DFT results

Crystal  Space group  Theory  Result
CaNiIn2  Cmcm  r²SCAN  interband ε2 at 0.5 eV 42; interband ε2 at 0.75 eV 32; interband ε2 at 1 eV 28; interband ε2 at 1.25 eV 19; interband ε2 at 1.5 eV 17; interband ε2 at 2 eV 18
Rh4InSb3  Pm  r²SCAN  interband ε2 at 3 eV 14; interband ε2 at 5 eV 12
BaCu2As2  I4/mmm  r²SCAN  interband ε2 at 3 eV 7.4; interband ε2 at 5 eV 8.2
La3Sn  I4/mmm  r²SCAN  interband ε2 at 3 eV 13; interband ε2 at 5 eV 7.6
HfIr  Cmcm  r²SCAN  interband ε2 at 0.5 eV 37; interband ε2 at 0.75 eV 36; interband ε2 at 1 eV 24; interband ε2 at 1.25 eV 25; interband ε2 at 1.5 eV 24; interband ε2 at 2 eV 23
RhIrAl4  C2/m  r²SCAN  interband ε2 at 0.5 eV 1.4; interband ε2 at 0.75 eV 0.89; interband ε2 at 1 eV 1.9; interband ε2 at 1.25 eV 3.1; interband ε2 at 1.5 eV 6.2; interband ε2 at 2 eV 12
TbPtP  P-6m2  r²SCAN  interband ε2 at 3 eV 8.5; interband ε2 at 5 eV 11
Hf6NiGe2  P-62m  r²SCAN  interband ε2 at 3 eV 13; interband ε2 at 5 eV 8.3